Computed values

Q: What does r2SCAN meta-GGA give for GaAlO3 (space group Pna21) (at 300 K)?
A: The cubic forces at classical thermal displacements percent of harmonic is 13, the four phonon percent of heat carrying phonons scattering is 21 and the tunnelling percent of conductivity is 31.

Q: What does r2SCAN meta-GGA give for CdSiN2 (space group Pna21) (at 600 K)?
A: The cubic forces at classical thermal displacements percent of harmonic is 18, the four phonon percent of heat carrying phonons scattering is 9 and the tunnelling percent of conductivity is 4.

Task: estimate the r2SCAN+U result for serrabrancaite (MnPO<sub>4</sub>·H<sub>2</sub>O) (at 300 K).
Answer: cubic forces at classical thermal displacements percent of harmonic 15

Q: What does r2SCAN meta-GGA give for BaCu2O4 (space group I41/a) (at 300 K)?
A: The cubic forces at classical thermal displacements percent of harmonic is 16, the four phonon percent of heat carrying phonons scattering is 4 and the tunnelling percent of conductivity is 4.

Task: estimate the r2SCAN meta-GGA result for hexagonal CuSrAs (space group P6<sub>3</sub>/mmc, #194) (at 600 K).
Answer: cubic forces at classical thermal displacements percent of harmonic 28, four phonon percent of heat carrying phonons scattering 12 and tunnelling percent of conductivity 4

Q: What does r2SCAN meta-GGA give for cubic HfSr<sub>6</sub>O<sub>8</sub> (space group Fm-3m, #225) (at 600 K)?
A: The cubic forces at classical thermal displacements percent of harmonic is 23, the four phonon percent of heat carrying phonons scattering is 10 and the tunnelling percent of conductivity is 18.

Task: estimate the r2SCAN+U result for V2OF5 (space group P1) (at 300 K).
Answer: cubic forces at classical thermal displacements percent of harmonic 20, four phonon percent of heat carrying phonons scattering 9 and tunnelling percent of conductivity 6

Task: estimate the r2SCAN+U result for Sc2TiVO6 (space group R3) (at 600 K).
Answer: cubic forces at classical thermal displacements percent of harmonic 21, four phonon percent of heat carrying phonons scattering 6 and tunnelling percent of conductivity 12

Task: estimate the r2SCAN+rVV10 result for rhombohedral Mg<sub>2</sub>SeBr<sub>2</sub> (space group R-3m, #166) (at 300 K).
Answer: cubic forces at classical thermal displacements percent of harmonic 22, four phonon percent of heat carrying phonons scattering 7 and tunnelling percent of conductivity 4

Task: estimate the r2SCAN meta-GGA result for tetragonal BiZnCa<sub>2</sub>N (space group P4/mmm, #123) (at 300 K).
Answer: cubic forces at classical thermal displacements percent of harmonic 20, four phonon percent of heat carrying phonons scattering 16 and tunnelling percent of conductivity 3